## As1 Ba1 O3 in Fm-3m, #225
GGA-PBEsol results
mean electron effective mass: 0.24 electron masses

## Co1 Cu1 Ni2 in P4/mmm, #123, fixed CoPt₂Cu cell
optPBE-vdW results
remark: without LO-TO splitting
highest zone-center phonon frequency: 180 cm⁻¹

## Al1 Cu1 Ni1 in Imma, #74
r2SCAN meta-GGA results
density: 6.663 g/cm³
mean distance to the nearest neighbour: 2.437 Å
lattice constant a: 4.595 Å
lattice constant b: 5.071 Å
lattice constant c: 6.383 Å
mean distance from the Ni site to its 16 nearest neighbours: 2.804 Å

## IrSeI in C2/m
r2SCAN+rVV10 results
hole mass (at 3° from c): 0.71 m_e
hole mass (along b): 0.87 m_e
hole mass (at 3° from the normal to the bc plane): 1.3 m_e

## Ge1 Pd1 S3 in C2/m, #12
r2SCAN and r2SCAN+rVV10 results
static dielectric constant: 8.2

## Mn1 Nb2 Si3 in P6₃/mmc, #194
r2SCAN meta-GGA results
states at the Fermi level per eV per atom of its element (Nb 4d): 0.42
states at the Fermi level per eV per atom of its element (Mn 3d): 0.79
states at the Fermi level per eV per atom of its element (Si 3p): 0.073

## In2 Li1 Rh1 in Fm-3m, #225
GAM results
lowest optical phonon at the zone centre (negative if imaginary): 148.3 cm⁻¹

## goethite (FeO(OH))
r2SCAN+U and HSE06 results
static dielectric constant: 13.0
observed: static permittivity = 11.7 (goethite, average value, mineral powder)

## HfS2 in R-3m, sheet, 2 layers
r2SCAN+rVV10 results
cleavage energy: 0.28 J/m²

## Bi2Te3 in R3m
r2SCAN+rVV10 results
distance to the next valence band: 0.71 eV

## K1 Li2 Sb1 in R3m, #160
HSE06 hybrid DFT results
calculated band gap: 0.95 eV

## Co1 H1 Li1 O5 S1 in P2₁/c, #14
r2SCAN+U results
distance to the next valence band of its spin: 0.10 eV

## B7 F1 Mg3 O13 in R3c, #161, 300 K
r2SCAN meta-GGA results
median free path (heat carriers): 98 nm
median speed (heat carriers): 5.4 km/s
median lifetime (heat carriers): 16 ps

## CdC₂H₃PO₃·H₂O in Pmn2₁, #31, electrons
HSE06 + SOC results
highest power factor over relaxation time (300 K): 8.3 ×10¹⁰ W/(m K² s)
highest power factor over relaxation time (600 K): 23 ×10¹⁰ W/(m K² s)
highest power factor over relaxation time (900 K): 38 ×10¹⁰ W/(m K² s)

## Al1 Ba2 Li1 S4 in P2₁/m, #11, holes
r2SCAN + SOC results
Seebeck coefficient at 300 K (doping 1e+18 per cm³): 570 μV/K
Seebeck coefficient at 300 K (doping 1e+19 per cm³): 373 μV/K
Seebeck coefficient at 300 K (doping 1e+20 per cm³): 188 μV/K
Seebeck coefficient at 300 K (doping 1e+21 per cm³): 46 μV/K

## F6 Fe1 Li1 Tl2 (100) in Fm-3m, #225
r2SCAN meta-GGA results
surface energy: 0.33 J/m²

## Na2Ba6Nb2O9(PO4)2 in P-3m1
r2SCAN meta-GGA results
remark: has imaginary modes; without LO-TO splitting
highest zone-center phonon frequency: 1103 cm⁻¹

## Ir1 S8 Ti4 in C2/m, #12
r2SCAN meta-GGA results
remark: metallic, and in good metals electrons carry most of the heat
bulk over shear modulus: 1.54
longitudinal sound speed: 5.86 km/s
transverse sound speed: 3.46 km/s
mean sound speed: 3.83 km/s
Debye temperature: 438 K
minimum lattice thermal conductivity: 1.0 W/(m K)

## Ga4 La5 Sb10 Sn1 in P1, #1, 119Sn Mössbauer spectrum
r2SCAN+rVV10 results
mean isomer shift against CaSnO3 or SnO2: 2.22 mm/s

## Au1 C1 Cr1 Y2 in P4/mmm, #123
r2SCAN meta-GGA results
sizes of spin moments (with spin-orbit coupling, Cr): 2.33 μB
sizes of spin moments (with spin-orbit coupling, C): 0.23 μB
net spin moment (with spin-orbit coupling): 2.53 μB per formula unit

## Zr6MoSn in Pm-3
PET-MAD-S 1.6 (machine-learned potential) results
formation energy: -0.17 eV per atom

## TiVRhIn in F-43m
HSE06 hybrid DFT results
calculated least direct gap: 1.04 eV

## Ag1 Al1 Br1 Cl3 in P1, #1
r2SCAN+rVV10 results
formation energy: -1.33 eV per atom

## C₁₂H₉ClN₂O₄S in Cc, #9
r2SCAN+rVV10 results
electrons per atom (filled shells, C 2p): 2.8
band centre from the valence band top (filled shells, C 2p): -4.66 eV
electrons per atom (filled shells, H 1s): 0.7
band centre from the valence band top (filled shells, H 1s): -5.91 eV
electrons per atom (filled shells, O 2p): 4.6
band centre from the valence band top (filled shells, O 2p): -3.62 eV

## ScGa2Br5 in C2/c
r2SCAN + SOC results
valence spin splitting: 0.00 meV
valence spin splitting coefficient α: 0.00 eV Å
conduction spin splitting: 0.00 meV
conduction spin splitting coefficient α: 0.00 eV Å

## Ca3Ga2As2S2 in R-3m
r2SCANh results
formation energy: -1.55 eV per atom

## β-RbSmMo₂O₈, V_Sm
r2SCAN with HSE06 band edges results
remark: further charges may be stable; 4f levels left out
transition level above valence band (+1/0): 1.01 eV
transition level below conduction band (+1/0): 4.10 eV
transition level above valence band (0/-1): 2.23 eV
transition level below conduction band (0/-1): 2.87 eV
transition level above valence band (-1/-2): 2.45 eV
transition level below conduction band (-1/-2): 2.65 eV

## Fe1 P1 S1 in P2/m, #10
r2SCAN meta-GGA results
mean Bader charge (Fe): 0.63 e
mean Bader charge (P): -0.20 e
mean Bader charge (S): -0.43 e

## As2 Se4 Sn1 in R-3m, #166
r2SCAN+rVV10 results
bulk modulus: 42 GPa

## Be1 Cd2 S4 Zn1 in R3m, #160
r2SCAN meta-GGA results
lattice constant a: 3.868 Å
lattice constant c: 38.94 Å
density: 4.219 g/cm³
mean distance to the nearest neighbour: 2.325 Å
shortest distance from Be to its first shell of neighbours: 2.063 Å
longest distance from Be to its first shell of neighbours: 2.315 Å

## Hf2 Sn1 Zr1 in P4/mmm, #123
r2SCAN meta-GGA results
volume: 21.8 Å³ per atom

## Nb1 Ta3 W8 in Cm, #8
r2SCAN meta-GGA results
calculated band gap: 0.00 eV